## defect chalcopyrite CdGa2Te4
r²SCAN results
conventional cell volume (14 atoms): 460.0 Å³

## orthorhombic Na3VO4 [Pmn21, No. 31]
PBE+U results
unit cell volume (Z = 2): 248.0 Å³
volume per atom: 15.50 Å³

## rhombohedral Pd3NiTe4 [R3m, No. 160]
DFT-LDA results
cell volume (hexagonal axes, 24 atoms): 506.8 Å³
volume per atom: 21.12 Å³

## hexagonal GeSi [P63mc, No. 186]
r2SCAN+rVV10 results
unit cell volume: 169.1 Å³
number of formula units Z: 4

## cubic Sc3InN4 [Pm-3m, No. 221]
WC results
volume of the unit cell: 92.52 Å³
number of formula units Z: 1

## tetragonal Lu2YZrN4 [P4/mmm, No. 123]
r²SCAN results
volume of the conventional unit cell: 105.8 Å³
number of formula units Z: 1

## tetragonal K2HgSiSe4 [I-42m, No. 121]
PET-OMat-S (machine-learned potential) results
cell volume V: 462.9 Å³
number of formula units Z: 2
volume per atom: 28.93 Å³

## rhombohedral Ba2Zn3 [R-3m, No. 166]
MACE-MPA-0 (machine-learned potential) results
unit-cell volume (hexagonal axes): 515.1 Å³
number of atoms in the cell: 15
volume per atom: 34.34 Å³

## orthorhombic FeNi2Te [Amm2, No. 38]
r²SCAN results
unit-cell volume: 974.1 Å³
number of atoms in the cell: 64

## YInAlN3 [C2/m]
PET-OMat-S+D3(BJ) (machine-learned potential) results
unit cell volume (24 atoms): 281.3 Å³

## tetragonal Pt3AgZn2 [P4/mmm, No. 123]
GGA-PBEsol results
volume of the conventional unit cell: 87.34 Å³
number of atoms in the cell: 6

## orthorhombic Sr2Fe2O5 [Fmmm, No. 69]
r2SCAN+U results
unit cell volume: 985.7 Å³
number of atoms in the cell: 72